hexagonal CoCu (P6̄m2) was studied in SCAN, where its magnetic moment equals 1.74 μB per formula unit.
Within HSE06, cubic Ni₇Au (Fm3̄m) (remark: doubtful: the cells may be in different spin or electronic states, so their differences needn't come from the stated change) is found to have a magnetic moment of 7.29 μB per formula unit.
Within r²SCAN, BaAgCuSiTe4 (I-4) is found to have a magnetic moment of 0.00 μB per formula unit.
Within GGA-PBE, trigonal Fe₃CoPd₂ (P3m1) (remark: another spin order may be lower) is found to have a magnetic moment of 10.24 μB per formula unit.
Within r²SCAN, L12 TiIr3 (Pm-3m) is found to have a magnetic moment of 0.00 μB per formula unit.
monoclinic Sc₂TaC₂ (C2/c) was studied in r²SCAN, where its magnetic moment equals 0.00 μB per formula unit.
tetragonal CsNaH₂ (P4/nmm) was studied in r²SCAN+rVV10, where its magnetic moment equals 0.00 μB per formula unit.
Within r²SCAN, orthorhombic MgB₄ (Pnma) is found to have a magnetic moment of 0.00 μB per formula unit.
Within SCAN, hexagonal CuFe (P6̄m2) (remark: another spin order may be lower) is found to have a magnetic moment of 2.77 μB per formula unit.
Within r²SCAN, monoclinic Ba₆Co₂NiGe₃ (Cm) (remark: another spin order may be lower) is found to have a magnetic moment of 2.67 μB per formula unit.
Within r²SCAN, Sc3Mg2B4 (P-3m1) is found to have a magnetic moment of 0.00 μB per formula unit.
Within r²SCAN, tetragonal TlLaMo₂O₈ (I4̄) is found to have a magnetic moment of 0.00 μB per formula unit.